{"formula": "Fe3Mn5", "sg": "Cmmm, orthorhombic", "xc": "MEAM (force field)", "conventional cell volume (16 atoms) [Å³]": 195.0}
{"formula": "PtMgCaGe2", "sg": "I-4m2, tetragonal", "xc": "PET-OMat-S (machine-learned potential)", "conventional cell volume [Å³]": 198.5, "number of formula units Z": 2}
{"formula": "TiHf2Ge2", "sg": "P4/mbm, tetragonal", "xc": "optB88-vdW", "conventional cell volume [Å³]": 182.6, "number of atoms in the cell": 10}
{"formula": "GeBi2S2Te2", "sg": "Imm2", "xc": "MACE-MPA-0 (machine-learned potential)", "conventional cell volume (Z = 2) [Å³]": 427.3, "volume per atom [Å³]": 30.52}
{"formula": "Ga3InO6", "sg": "R3, rhombohedral", "xc": "PBEsol", "conventional cell volume (hexagonal axes) [Å³]": 312.0, "number of formula units Z": 3}
{"formula": "Na3AlCr2O6", "sg": "C2/m", "xc": "r2SCAN+U", "conventional cell volume [Å³]": 237.8, "number of atoms in the cell": 24}
{"formula": "Zr6C", "sg": "P-31m, trigonal", "xc": "PBEsol", "conventional cell volume (7 atoms) [Å³]": 143.1}
{"formula": "Mg8S5Se3", "sg": "P3m1, trigonal", "xc": "MACE-MPA-0 (machine-learned potential)", "conventional cell volume [Å³]": 395.9, "number of formula units Z": 1}
{"formula": "V2Hf3Te10", "sg": "P-3m1, trigonal", "xc": "PBE+D3(BJ)", "conventional cell volume (15 atoms) [Å³]": 395.6, "volume per atom [Å³]": 26.37}
{"formula": "AlB2-type TaB2", "sg": "P6/mmm", "xc": "PET-OMat-S (machine-learned potential)", "conventional cell volume (Z = 1) [Å³]": 27.65}
{"formula": "La2Te", "sg": "Pnma", "xc": "PBEsol", "conventional cell volume [Å³]": 1166, "number of formula units Z": 12, "volume per atom [Å³]": 32.40}
{"formula": "Ni5Co", "sg": "P2/m, monoclinic", "xc": "MEAM (force field)", "conventional cell volume [Å³]": 65.79, "number of formula units Z": 1}
{"formula": "Au2Cs2Se3", "sg": "C2/c, monoclinic", "xc": "PBE", "conventional cell volume (28 atoms) [Å³]": 1048}
{"formula": "Sn4Fe4YGe2", "sg": "I-42m, tetragonal", "xc": "PBE", "conventional cell volume [Å³]": 395.8, "number of formula units Z": 2}
{"formula": "Ta2SrBaO4N2", "sg": "Cmc21, orthorhombic", "xc": "r2SCAN+rVV10", "conventional cell volume [Å³]": 558.8, "number of formula units Z": 4}
{"formula": "Mn4Ta2GeSi", "sg": "P4/mmm, tetragonal", "xc": "r²SCAN", "remark": "doubtful: it relaxed to a cell whose proportions differ from the given one's by over 8%", "conventional cell volume (8 atoms) [Å³]": 112.5, "volume per atom [Å³]": 14.06}